{"formula": "zircon-type GdAsO4", "xc": "PET-OMat-S (machine-learned potential)", "cell volume per atom [Å³/atom]": 14}
{"formula": "C13H11Cl2NO4", "sg": "P-1, #2", "xc": "r²SCAN+rVV10", "electron DOS mass mde [m_0]": 11, "CB effective density of states at 300 K [cm^-3]": 9.1e+20, "gap to the next-higher conduction band [eV]": 0.07, "hole effective mass [m_0]": 18, "mh* (DOS) [m_0]": 11, "effective density of states in the valence band at 300 K [cm^-3]": 8.8e+20}
{"formula": "C12H8F12I2N2", "sg": "P-1, #2", "xc": "r²SCAN+rVV10", "electron effective mass at 5° from [1−1−1] [m_0]": 4.8, "electron effective mass along a direction 12° from [100] [m_0]": 9.2}
{"formula": "TlAgCaF6 (thallium silver calcium fluoride)", "sg": "P4_2nm, #102", "xc": "r2SCAN", "energy above the convex hull [meV per atom]": 49, "cohesive energy (E_coh) [eV/atom]": 3.90, "calculated density [g/cm^3]": 5.23, "formation energy per atom including spin-orbit coupling [eV/atom]": -2.514}
{"formula": "intermetallic Sc4Cu3Au", "sg": "Pmmm, #47", "xc": "r2SCAN", "imaginary dielectric function ε2 (interband only) at 0.5 eV": 72, "imaginary dielectric function ε2 (interband only) at 0.75 eV": 31, "imaginary dielectric function ε2 (interband only) at 1 eV": 13, "imaginary dielectric function ε2 (interband only) at 1.25 eV": 8.1, "imaginary dielectric function ε2 (interband only) at 1.5 eV": 7.3, "imaginary dielectric function ε2 (interband only) at 2 eV": 6.4}
{"formula": "Rb3NaMn2O8 (rubidium sodium manganese oxide)", "sg": "P-3m1, #164", "xc": "HSE06", "largest magnitude of the magnetisation integrated over one Mn-centred atomic sphere [Bohr magnetons]": 0.80}
{"formula": "ScSbSe3", "sg": "P2_1/m, #11", "xc": "r²SCAN+rVV10", "mh* (DOS) [m_0]": 0.71, "effective density of states in the valence band at 300 K [cm^-3]": 1.5e+19, "ΔE(VB1–VB2) [eV]": 0.70}
{"formula": "Na8OI3Br3", "sg": "R-3m, #166", "xc": "r²SCAN+rVV10", "⟨V_Bader⟩(Na) [Å3]": 9.9, "⟨V_Bader⟩(O) [Å3]": 24.8, "⟨V_Bader⟩(I) [Å3]": 54.3, "⟨V_Bader⟩(Br) [Å3]": 45.2}
{"formula": "Rb2HgSnTe4 (rubidium mercury tin telluride)", "sg": "I-42m, #121", "case": "(101)-oriented surface, terminated by half a plane of RbSn over Te", "xc": "r²SCAN+rVV10", "computed surface bandgap Eg [eV]": 0.54}
{"formula": "intermetallic Pd2Pt3Cu2", "sg": "C2/m, #12", "xc": "r2SCAN", "PDOS(EF) of palladium 4d orbitals per eV per atom of Pd": 0.99, "PDOS(EF) of platinum 5d orbitals per eV per atom of Pt": 1.22, "PDOS(EF) of copper 3d orbitals per eV per atom of Cu": 0.27}
{"formula": "SrCaZnSbP", "sg": "Cmc21", "case": "at 600 K", "xc": "r²SCAN+rVV10", "lattice heat conductivity [W m-1 K-1]": 0.92, "lattice thermal conductivity without isotope scattering [W m-1 K-1]": 0.92, "κ_lat (grain size 100 nm) [W m-1 K-1]": 0.76, "lattice thermal diffusivity [mm²/s]": 0.61, "isochoric volumetric heat capacity [MJ/(m³ K)]": 1.51, "heat-capacity-weighted anharmonic linewidth-to-frequency ratio in percent": 4.9}
{"formula": "cubic antiperovskite Sr3BiN", "case": "self-localized hole", "xc": "r²SCAN+rVV10", "remark": "no self-trapped carrier was found", "polaron self-trapping energy [eV]": 0.00}
{"formula": "Na3P3O9·6H2O", "sg": "P-1, #2", "xc": "r²SCAN+rVV10 shifted to the HSE06 gap", "long-wavelength index of refraction": 1.47, "high-frequency relative permittivity": 2.15, "refractive index at 589 nm": 1.47, "Δn (long-wavelength limit)": 0.017, "Δn at 589 nm": 0.017, "Abbe number": 85, "measured": "NaH2PO4(H2O) (Pna21): refractive index = 1.456; NaPO3(H2O)2 (triclinic): size of the birefringence = 0.009 (at 589 nm)"}
{"formula": "Bi2Nb8O7 (bismuth niobium oxide)", "sg": "I4/mmm, #139", "xc": "r2SCAN", "heat of formation [eV/atom]": -1.8}
{"formula": "hexagonal NiAs(10-11)/orthorhombic ZrGeTe4(010)", "xc": "r²SCAN+rVV10 with HSE06 band edges", "remark": "this method failed a lab check: a barrier's change between two metals on one substrate", "n-SBH [eV]": 0.51}
{"formula": "LaTiTaO6 (lanthanum titanium tantalum oxide)", "sg": "C2, #5", "xc": "r2SCAN", "energy above the convex hull [meV per atom]": 16, "cohesive energy (E_coh) [eV/atom]": 7.20, "calculated density [g/cm^3]": 6.49, "formation energy per atom including spin-orbit coupling [eV/atom]": -3.460}
{"formula": "Cd2Zn3SSe4", "sg": "R3m, #160", "case": "(11-20)-plane biaxial strain: -3%", "xc": "Stillinger-Weber (force field)", "remark": "without LO-TO splitting", "ω_max(Γ) [cm⁻¹]": 437}
{"formula": "orthorhombic CaVO3", "sg": "Pnma", "xc": "r²SCAN+DMFT at 600 K", "percentage of magnetic-ion-derived states at the poorer edge of the DMFT gap Eg, reported as 0 if Eg is zero or set by a wide band [%]": 0.00}
{"formula": "Be2Al6O11 (beryllium aluminum oxide)", "sg": "P2_1, #4", "xc": "r2SCAN", "calculated density [g/cm^3]": 3.76, "signed distance to the hull of all other phases (positive above) [meV per atom]": 24, "cohesive energy (E_coh) [eV/atom]": 6.41}
{"formula": "CaZrRh", "sg": "P4/nmm", "xc": "r2SCAN", "⟨V_Bader⟩(Ca) [Å3]": 17.0, "⟨V_Bader⟩(Zr) [Å3]": 17.3, "⟨V_Bader⟩(Rh) [Å3]": 39.9}
{"formula": "NiAs-type FeSb", "xc": "r2SCAN", "modulus of elasticity in shear [GPa]": 50, "modulus of elasticity in tension [GPa]": 122}
{"formula": "intermetallic UPuFeRu", "sg": "F-43m, #216", "xc": "r2SCAN", "unscreened free-electron (Drude) plasma energy [eV]": 3.17, "first (lowest) plasmon energy [eV]": 14.57, "αs (opaque sample) [%]": 34, "light transmittance τv of a 10 nm layer [%]": 8, "interband ε2 averaged over 800–2500 nm": 53}
{"formula": "Al4NP2Sb", "sg": "Pm, #6", "xc": "r2SCAN", "cell volume per atom [Å³/atom]": 19}
{"formula": "intermetallic Sr2CuSn6", "sg": "Amm2, #38", "xc": "r2SCAN", "D(EF) with spin-orbit interaction [per eV per atom]": 0.36}